Computed values

CoNi2Al2, (001) surface slab, ~7 Å thick, indexed on the ordered crystal's axes, outermost Ni replaced by Cu | PBEsol+DMFT | electronic specific-heat coefficient γ 11.490 mJ/(mol K²)
NbAgNi4 in #216 | PBEsol+DMFT | electronic specific-heat coefficient γ 11.112 mJ/(mol K²)
PtIrCu2 in #225, same cell size and shape as PtAgCu2 | PBEsol+DMFT | electronic specific-heat coefficient γ 16.132 mJ/(mol K²)
Ni2Ru3 in #166 | PBEsol+DMFT | electronic specific-heat coefficient γ 25.405 mJ/(mol K²)
Ti4IrCo in P4/mmm, +1.2% shear strain between [100] and [001] | PBEsol+DMFT | electronic specific-heat coefficient γ 10.518 mJ/(mol K²)
chromium monoboride (CrB) in #63, [100]–[010] shear strain: +3.6% | PBEsol+DMFT | electronic specific-heat coefficient γ 4.088 mJ/(mol K²)
ZrW2MoN2(110) slab in #99, d_slab = 6.4 Å | PBEsol+DMFT | electronic specific-heat coefficient γ 10.602 mJ/(mol K²)
VPd3 in #194, -0.75% isotropic strain within the (0001) plane | PBEsol+DMFT | electronic specific-heat coefficient γ 24.676 mJ/(mol K²)